Calculated properties

According to optB86b-vdW, epsilon-Bi2O3 (+1.5% biaxial strain in the (100) plane) has a calculated lowest direct band-gap energy E_dir of 2.382 eV. Experimentally, unstrained Bi2O3 (β, tetragonal, P-421c) has a band gap of 2.58 eV.

According to DFT-r2SCAN, Ba5Si3F (No. 140) has an optical absorption per unit volume of a small spherical particle in water between 400 and 700 nm of 21 μm²/μm³ and an optical absorption per unit volume of a small spherical particle in water between 700 and 1350 nm of 3.2 μm²/μm³.

At the DFT-r2SCAN level, the 237Np Mössbauer effect in RbIn2NpCl6 (No. 146) shows an isomer shift at Np nuclei (NpAl2 standard) of 29 mm/s.

According to DFT-r2SCAN, Ca3Pd7Ga4 (C2/m) has a heat of formation of -0.78 eV/atom.

According to DFT-r2SCAN, a configurationally random alloy of GdGa0.5Al0.5O3 (No. 62) has a heat of formation of -3.25 eV/atom.

According to AMSET without the carriers' screening of phonons (r²SCAN's bands fitted to HSE06's, with spin-orbit coupling), Fe2TiSi (No. 225) (temperature: 900, bands: hse06, carriers: holes, doping: 19) has a thermoelectric power from AMSET for 10¹⁹ holes/cm³ at 900 K of 472 μV K⁻¹.

According to DFT (LDA), Zr4MoPd (No. 123) has a calculated energy band gap of 0.00 eV.

At the r²SCAN+rVV10 level, Ba3AuP (No. 11) shows a resistivity–mean free path product along the worst axis of 89.5 ×10⁻¹⁶ Ω m².

At the r²SCAN+rVV10 level, NaCu2HfCl8 (P-1) shows a hole effective mass at 3° from the c axis of 1.1 m₀ and a hole effective mass mh* at 13° from [010] of 24 m₀.

According to DFT-HSE06, a Na3GeTe3(010) slab (No. 14) (terminated by Na over Te and Na, from the bulk band edges) has an E_vac − E_VBM of 4.75 eV.

According to DFT-HSE06, HfNiCu (No. 107) (remark: doubtful: the k-mesh, or the interpolation on it, may be too coarse) has a near-Fermi-level density of states (DOS, window half-width ≈ 0.2 eV) of 0.290 states/eV per atom and a Fermi-surface average of vF of 6.294 10⁵ m/s.

According to DFT-r2SCAN, TiMn2Al5 (No. 139) has an optical absorption per unit volume of a small spherical particle in water between 400 and 700 nm of 13 μm²/μm³ and an optical absorption per unit volume of a small spherical particle in water between 700 and 1350 nm of 4.1 μm²/μm³.

At the DFT-HSE06 level, BaFeN2 (No. 64) shows a calculated energy band gap of 1.45 eV.

At the DFT-r2SCAN level, Sr2CuRh3O8 (No. 8) shows an energy separation to the next valence band of the same spin of 0.00 eV.

According to DFT-r2SCAN, MnNi2Zn (No. 225) has a Mn-3d N(EF) per eV per Mn atom of 0.17, a Ni-3d N(EF) per eV per Ni atom of 0.21 and a Zn-3d N(EF) per eV per Zn atom of 0.007.

At the DFT-r2SCAN level, Ba3MgSn2 (No. 72) shows a ΔE_hull of 82 meV/atom, a crystal binding energy relative to isolated atoms of 3.04 eV/atom, a crystal density of 4.60 g/cc and a heat of formation with spin-orbit effects included of -0.654 eV/atom.

According to DFT-r2SCAN, rhombohedral Y2Fe17 (remark: metallic, and in good metals electrons carry most of the heat) has a ratio of bulk modulus to shear modulus of 1.90, a longitudinal sound velocity of 5.73 km s⁻¹, a transverse sound velocity of 3.19 km s⁻¹, a Debye velocity of 3.55 km s⁻¹, a θ_Debye of 441 K and a lower limit of lattice thermal conductivity of 1.2 W/m-K.

At the r²SCAN+rVV10 level, BaSr2BiN (No. 123) shows a mean Bader basin volume V_Bader of Ba of 27.8 Å3, a mean Bader basin volume V_Bader of Sr of 21.2 Å3, a mean Bader basin volume V_Bader of Bi of 58.9 Å3 and a mean Bader basin volume V_Bader of N of 21.0 Å3.

According to DD-r²SCANH, a neutral O vacancy (V(O)) (site 1 of 5) in SiO2 (No. 36) (24-atom cell) has a calculated widest band gap in the vicinity of the Fermi level of 9.603 eV and a calculated energy gap between occupied and unoccupied states of 9.603 eV. In the lab, undoped SiO2 (phase not stated) shows a band gap of 9.0 eV (indirect).

According to PBEsol+DMFT, a 2D sheet of Ni5GaSe2 (No. 139) (2 layers) has a maximum PM-phase persistent d-shell moment of 0.087 Bohr magnetons, a maximum equal-time d-shell moment of 1.028 Bohr magnetons and a mass enhancement m*/m of 1.411.

According to DFT-r2SCAN, Fe2PtGe (No. 123) has a N(EF) with SOC of 0.57 per eV per atom.

According to r²SCAN+U, Y2NiRhO6 (No. 12) has a 2p-projected electron count per O site in the occupied bands of 5.0 and a normalized first moment of the occupied O 2p projected density of states about the VBM of -3.42 eV.

At the MACE-MPA-0+D3(BJ) (machine-learned potential) level, ordered GaTe0.5Se0.5 (No. 160) shows a frequency of the lowest Γ-point optical mode (negative values denote imaginary frequencies) of 51.16 1/cm.

At the DFT-r2SCAN level, LaRu3Si2 (No. 191) shows an unscreened Drude plasma energy of 2.45 eV, a minimum Drude plasma frequency over polarization directions of 1.92 eV, an energy of the lowest plasmon mode of 15.88 eV, a solar absorptance αs (opaque) of 50 %, a daylight transmittance of a 10 nm film of 25 % and an energy width ΔE of the hyperbolic window of 0.00 eV.

According to DFT-PBEsol, SnSi2 (I-4m2) (at 4 GPa) has a frequency of the lowest Γ-point optical mode (negative values denote imaginary frequencies) of 54.36 1/cm, a mean phonon thermal conductivity κph at a temperature of 300 K of 33.43 W/m-K, a lattice thermal conductivity perpendicular to the c axis at room temperature of 37.64 W/m-K and a directionally averaged lattice thermal conductivity at room temperature without isotope scattering of 36.54 W/m-K.

According to DFT-HSE06, FePdSb (P4/nmm) (spins parallel) has a net spin moment of 1.07 μ_B/atom.

According to r²SCAN+D3(BJ)-ATM, Sr2GeO4 (Ama2) has an average volume per atom of 15.3 A^3/atom.

At the r²SCAN+rVV10 with HSE06 band edges level, tetragonal Gd2BiO2(001)/cubic calcium oxide (100) (remark: this method failed a lab check: a barrier's change between two metals on one substrate; 4f levels left out) shows an electron injection barrier of 4.26 eV and a hole injection barrier of 1.06 eV.

At the DFT-r2SCAN level, Mn5Fe2 (No. 65) shows a heat of formation of 0.08 eV/atom.

At the DFT-HSE06 level, CaAl2Te4 (Cccm) shows a calculated lowest direct band-gap energy E_dir of 2.283 eV.

According to HSE06 + SOC, valence-band holes in CdCON2H4Cl2 (No. 2) (remark: The holes are so heavy that they may hop rather than move in bands, which the calculation assumes) has a thermoelectric power at room temperature and a carrier density of 1e+18 cm⁻³ of 767 μV K⁻¹, a thermoelectric power at room temperature and a carrier density of 1e+19 cm⁻³ of 568 μV K⁻¹, a thermoelectric power at room temperature and a carrier density of 1e+20 cm⁻³ of 370 μV K⁻¹ and a thermoelectric power at room temperature and a carrier density of 1e+21 cm⁻³ of 176 μV K⁻¹.

According to HISS+SOC, K3Ag2AuF6 (No. 12) has a frequency of the lowest Γ-point optical mode (negative values denote imaginary frequencies) of 19.28 1/cm.